Calculated properties

## C14 SmOs2
DFT-r2SCAN results
C11: 283 GPa
C12: 220 GPa
C13: 165 GPa
C33: 283 GPa
C44: 46.9 GPa

## Ag2GeS3 [Cmc2_1]
r²SCAN+rVV10 results
particle flatness (Wulff model): 1.35
area fraction of the dominant facet family in the Wulff shape: 36 %
area-weighted mean surface energy from the Wulff construction: 0.406 J/m2

## BaSr2Zn3 [P4/mmm]
DFT-r2SCAN results
C11: 45.6 GPa
C12: 16.9 GPa
C13: 16.5 GPa
C33: 46.0 GPa
C44: 19.2 GPa
C66: 21.1 GPa

## MgMoTeO6 [P2_12_12]
r²SCAN+rVV10 results
E_f: -2.05 eV/atom

## ZnS2O6F2 [P-3]
GW (G0W0 from r²SCAN) results
calculated band gap Eg: 9.32 eV

## Ag5BiO4 [P2_1/c]
DD-r²SCANH with spin-orbit coupling results
calculated band gap Eg: 2.73 eV

## AcMg2NbN4 [Pmn2_1]
DFT-r2SCAN results
shortest Nb–N distance: 1.94 Å
shortest Mg–N distance: 2.08 Å
shortest Ac–N distance: 2.47 Å

## P6/mmm YB2(10-11) on a P6_3/mmc WS2(0001) substrate
r²SCAN+rVV10 with HSE06 band edges results
remark: this method failed a lab check: a barrier's change between two metals on one substrate
n-type barrier height: 0.419 eV
p-type barrier height: 1.08 eV

## β-ZnP2 [P2_1/c], at a temperature of 600 K
DFT-r2SCAN results
third-order anharmonic force in classically sampled thermal configurations as a percent of the harmonic force: 22
percent 4-phonon contribution to τ⁻¹ of heat-carrying phonons: 11
percentage of lattice thermal conductivity from wave-like tunnelling: 3

## La2Pt5Ga3 [Ibam]
DFT-r2SCAN results
ρλ product along the least favorable axis: 29.3 ×10⁻¹⁶ Ω m²

## Ni5InAs [P4/mmm]
DFT-HSE06 results
calculated band gap Eg: 0.00 eV

## C26H30N8O6S2 [P-1]
r²SCAN+rVV10 results
average C Bader charge: 0.13 e
average H Bader charge: 0.24 e
average O Bader charge: -1.41 e
average N Bader charge: -1.12 e
average S Bader charge: 3.38 e